Computed values

Formula  Space group  Case  Functional  Adsorption energy of H2O by r2SCAN [eV]  Adsorption energy of NH3 by r2SCAN [eV]  Adsorption energy of H2O less that of NH3 by r2SCAN [eV]
W2Os  P42/mnm  (001) surface, slab: large  r²SCAN  -1.01  -1.37  0.35